Calculated properties

crystal  symmetry  case  method  remark  result
Sb in place of Si at the interface of NiSi2(111) on Si(111), type B  -  1.95×10¹⁴ per cm²  HSE  a nearly equal site gives another shift; the reference site may not be converged; a lone dopant may differ; an idealized interface; the same calculation in r2SCAN failed its lab check  energy of segregation from the silicon interior to the interface -0.77 eV; E$_{seg}$ (relative to bulk NiSi$_2$) -1.42 eV; partitioning energy (bulk NiSi$_2$ minus bulk Si) 0.65 eV
Ga$_5$LaPd  P4/mmm  -  r²SCAN  -  average Bader volume per La atom 20.9 Å3; average Bader volume per Pd atom 20.1 Å3; average Bader volume per Ga atom 19.6 Å3
Ti3FeAl3Si2  P31m  neutral Si vacancy, 27-atom cell  GGA-PBEsol  -  density of states within about 0.4 eV of the Fermi energy 0.803 states/eV per atom
GeS$_4$Se$_2$V$_2$  P$\bar{3}$m1  -  r²SCAN+rVV10  -  cell volume per atom 19.4 Å^3/atom
Ba$_4$O$_7$W  P2$_1$  (100) surface  r²SCAN  -  surface energy per unit area 0.64 J/m2
Cu$_2$F$_8$InK  I422  -  HSE  -  max. abs. magnetic moment per Cu atom (within atomic spheres) 0.81 μ_B
Cu$_2$GeS$_2$Se$_2$Zn  Pmn2$_1$  -  r²SCAN  -  formation enthalpy -0.50 eV per atom
SrMgCu2  P63/mmc  -  r²SCAN  -  cell volume per atom 22.9 Å^3/atom